DFT results

| Formula | Space group | Functional | Result |
|---|---|---|---|
| Ga$_{6}$Ce | P4/nbm | GGA-PBE | cell volume V 279.4 Å³; number of formula units Z 2 |
| Ba2CuAlS4 | I-4 | HSE | cell volume (Z = 2) 392.8 Å³; volume per atom 24.55 Å³ |
| MnGeO$_{4}$ | Cmmm | r²SCAN+rVV10 | volume of the conventional unit cell 110.9 Å³; number of atoms in the cell 12 |
| KZr2Se4 | Pnma | r²SCAN+rVV10 | conventional cell volume 695.8 Å³; number of formula units Z 4 |
| Mg6As3Bi | R-3m | GGA-PBEsol | unit-cell volume (hexagonal axes, 30 atoms) 745.7 Å³; volume per atom 24.86 Å³ |
| PbSnRu | Ima2 | HISS | unit cell volume 239.9 Å³; number of formula units Z 4 |
| gadolinium sesquisulfide | Pnma | GGA-PBE | volume of the conventional unit cell 446.2 Å³; number of formula units Z 4 |
| molybdenum trisulphide | Imma | HISS | conventional cell volume 300.0 Å³; number of atoms in the cell 16 |
| In$_{2}$STe$_{2}$ | Imm2 | GGA-PBEsol | unit cell volume 320.5 Å³; number of atoms in the cell 10 |
| Al$_{3}$InP$_{3}$Sb | R3m | LDA | unit-cell volume (hexagonal axes, 24 atoms) 555.3 Å³; volume per atom 23.14 Å³ |
| CsSb$_{4}$O$_{6}$Cl | P6/mmm | r²SCAN | volume of the unit cell (Z = 1) 283.0 Å³ |
| niobium trialuminide | I4/mmm | r²SCAN | volume of the unit cell 251.0 Å³; number of atoms in the cell 16 |
| Mg$_{2}$GeTe$_{4}$ | I$\bar{4}$2m | revTPSS | unit cell volume 486.4 Å³; number of formula units Z 2 |
| In$_{6}$PAs$_{5}$ | P3m1 | GFN1-xTB (tight binding) | cell volume 334.1 Å³; number of atoms in the cell 12; volume per atom 27.84 Å³ |
| sodium hexatitanate | C2/m | r²SCAN | unit-cell volume 511.6 Å³; number of atoms in the cell 42; volume per atom 12.18 Å³ |
| NbVMn4 | F-43m | r²SCAN | unit cell volume (24 atoms) 331.2 Å³ |